Calculated properties

## rhombohedral ordered AuCl0.5Br0.5 (R-3m)
LDA results
cell volume (hexagonal axes, 12 atoms): 243.4 Å³